DFT results

formula  space group  functional  remark  result
Li₂CaSiO₄ (lithium calcium silicate)  I-42m  r²SCAN  signs depend on the cell's orientation  piezoelectric charge constant (d14) -6.2 pC/N; piezoelectric charge constant (d36) -25.2 pC/N
Ga₂AlN₃  Imm2  r²SCAN  signs depend on the cell's orientation  piezoelectric charge constant (d15) 2.3 pC/N; piezoelectric charge constant (d24) -2.4 pC/N; piezoelectric charge constant (d31) 1.3 pC/N; piezoelectric charge constant (d32) -1.2 pC/N; piezoelectric charge constant (d33) -0.1 pC/N
Ca₄Bi₆O₁₃  Amm2  r²SCAN  signs depend on the cell's orientation  piezoelectric charge constant (d15) -0.3 pC/N; piezoelectric charge constant (d24) -14.9 pC/N; piezoelectric charge constant (d31) 8.3 pC/N; piezoelectric charge constant (d32) -12.4 pC/N; piezoelectric charge constant (d33) -3.4 pC/N
La₃Cu₃Bi₄  I-43d  r²SCAN+rVV10 and r²SCAN  signs depend on the cell's orientation  piezoelectric charge constant (d14) -7.3 pC/N